DFT results

compound  space group  case  functional  remark  result  experiment
SnI₂  P3m1  +3.38% shear strain between [0001] and [1-100]  LDA  -  lowest optical phonon at the zone centre (negative if imaginary) 14.86 cm⁻¹  -
Ni₃ZnO₇  R3̄  -  r²SCAN+U  -  mean on site force constant (Zn) 174 N/m; mean on site force constant (Ni) 597 N/m; mean on site force constant (O) 274 N/m  -
SrZrPd2  P4/mmm  -  r2SCAN  -  resistivity times mean free path along worst axis 19.7 ×10⁻¹⁶ Ω m²  -
La2AlSi2  P4/mbm  -  r2SCAN  -  unscreened plasma energy of free electrons 3.15 eV; least unscreened plasma energy over polarisations 2.98 eV; lowest plasmon 13.87 eV; sunlight absorbed by an opaque piece 45 %; daylight through a 10 nm film 17 %; width of hyperbolic range 0.00 eV  -
HfPdGe  P21/m  -  r2SCAN  -  elastic constant (C44) 92.1 GPa; elastic constant (C55) 85.7 GPa; elastic constant (C66) 94.9 GPa; elastic constant (C15) -2.9 GPa; elastic constant (C25) -2.2 GPa; elastic constant (C35) 3.1 GPa  -
In₂Au₄CuLa  R3̄m  -  r2SCAN  -  mean Bader basin volume (La) 22.2 Å³; mean Bader basin volume (Cu) 12.3 Å³; mean Bader basin volume (Au) 23.9 Å³; mean Bader basin volume (In) 18.0 Å³  -
AlTa₂C  R3m  (112̄0) face, 9.2 Å film  HSE06  -  computed band gap 0.00 eV  bulk AlTa2C (211 MAX phase, P63/mmc): band gap = 0 eV (a metal, no gap)
Ni₂MgSbO₆  R3  -  r²SCAN+U  -  quadrupole coupling size (Sb) 27.7 MHz; highest NQR line (Sb) 8.30 MHz  -
PbC₁₂N₄H₁₀Cl₂  P1̄  -  r²SCAN+rVV10  -  shear modulus 6.1 GPa; Young's modulus 15.7 GPa; Poisson ratio 0.30; density 2.24 g/cm³; hydrostatic bulk modulus 9.1 GPa; universal anisotropy index 15  -
Pb2NbO2(SeO3)2Cl  P21  O vacancy, site 2a at 0.33 0.51 0.76  r²SCAN with HSE06 band edges  further charges may be stable  zero phonon line (hole capture at charge 0) 2.15 eV; relaxation energy (hole capture at charge 0) 0.98 eV; mean phonon energy (hole capture at charge 0) 55 meV; classical barrier to nonradiative capture (hole capture at charge 0) 0.35 eV; emission peak if radiative (hole capture at charge 0) 1.17 eV; emission width at 300 K (hole capture at charge 0) 0.62 eV  -
KYCl4  P2/c  -  r²SCAN+rVV10  -  energy above hull 47 meV/atom; cohesive energy 4.32 eV/atom; density 2.53 g/cm³  -
Ti₅GaS₈  Cm  -  r2SCAN  -  net moment 0.00 μB/atom  -
La₃Ge₇  Cmmm  -  r2SCAN  -  electrons per atom (filled shells, La 5d) 2.3; band centre from the Fermi level (filled shells, La 5d) -2.70 eV; electrons per atom (filled shells, La 4f) 0.2; band centre from the Fermi level (filled shells, La 4f) -1.39 eV; electrons per atom (filled shells, Ge 4s) 1.5; band centre from the Fermi level (filled shells, Ge 4s) -7.90 eV  -
BaSi₇P₁₀  P1  -  r2SCAN  -  field gradient Vzz (Ba) -4.60 ×10²¹ V/m²; field gradient's asymmetry (Ba) 0.76; quadrupole coupling size (Ba) 26.3 MHz; highest NQR line (Ba) 14.3 MHz  -
Cu₆YLa₅  Immm  -  r2SCAN  -  interband ε2 (0.5 eV) 53; interband ε2 (0.75 eV) 33; interband ε2 (1 eV) 24; interband ε2 (1.25 eV) 17; interband ε2 (1.5 eV) 14; interband ε2 (2 eV) 13  -
Pt₃Zr₂Ca  P4/mmm  -  MACE-MPA-0 (machine-learned potential)  -  bulk modulus 105 GPa  -
Ag2HgSnS3Se  Pm  -  r2SCAN  -  reflectance at 589 nm 21.52 %; extinction coefficient at 589 nm 0.603; refractive index at 193 nm 2.019; extinction coefficient at 193 nm 1.636  -
AlPdCaSi₂  I4̄m2  -  r2SCAN  -  field gradient Vzz (Si) 1.24 ×10²¹ V/m²; field gradient's asymmetry (Si) 0.42  -
CoNiP₄O₁₂  C2/c  at 600 K  r²SCAN+U  -  lattice thermal conductivity within one 100 nm grain (a) 1.1 W/(m K); lattice thermal conductivity within one 100 nm grain (b) 1.2 W/(m K); lattice thermal conductivity within one 100 nm grain (c) 1.1 W/(m K)  -
AgPtScMg  F4̄3m  -  r2SCAN  -  density of states within about 0.2 eV of the Fermi level 0.537 states/eV per atom; mean Fermi velocity 6.509 10⁵ m/s; shear modulus (Hill average) 38.28 GPa; Young's modulus (Hill average) 103.0 GPa; elastic constant C11 142.6 GPa; elastic constant C12 95.20 GPa  -
Pd₃NbHf₄  P4/mmm  -  r2SCAN  -  width of hyperbolic range 0.00 eV; mean interband ε2 from 800 to 2500 nm 51  -
Al₃RhCa₂  P6₃/mmc  -  r2SCAN  -  London penetration depth without defects in r2SCAN, with any correction for spin-orbit coupling 62 nm; coherence length without defects in r2SCAN, with any correction for spin-orbit coupling 2753 nm; product of λ and the phonons' mean square energy 211.1 meV²; logarithmic mean energy of the phonons that couple in r2SCAN, with any correction for spin-orbit coupling 20.9 meV  -
ScCe₃Tl₄S₈  R3̄m  -  r²SCAN+rVV10  -  energy of formation -1.64 eV/atom  -
SrZnOSe  P63mc  -  r2SCAN  -  percent change of axes for 1 percent of volume (a) 0.27; percent change of axes for 1 percent of volume (c) 0.47  -